Computed values

We ran r2SCAN+rVV10 with HSE06 band edges on Va_Se in Bi₂Se₂S (Pnma) (growth environment most conducive to this defect, lattice site 4c (0.22, 0.25, 0.3)) (remark: further charges may be stable) and found that its energy of defect formation with the Fermi level at the gap centre is 0.23 eV. When Zn on Mg's site in magnesite (MgCO3) (R-3c) (in the growth that favours it most) is calculated with r2SCAN with HSE06 band edges (remark: further charges may be stable), the energy of defect formation with the Fermi level at the gap centre is 0.08 eV. We ran r2SCAN with HSE06 band edges on Va_Y in Y₄GeO₈ (Pnma) (growth environment most conducive to this defect, lattice site 4c (0.22, 0.25, 0.03)) and found that its energy of defect formation with the Fermi level at the gap centre is 2.47 eV. When La on Sr's site in Sr(OH)2 (Pnma) (in the growth that favours it most) is calculated with r2SCAN with HSE06 band edges (remark: further charges may be stable), the energy of defect formation with the Fermi level at the gap centre is 0.02 eV.